[DFT-PBEsol] K₂HfHF₅ (space group No. 38) (remark: doubtful: the cell and its end members may not have kept one structure): ΔH_mix relative to K₂HfH₆ (P6̄2m) and K₂HfF₆ (P6̄2m) = 6.976 meV per atom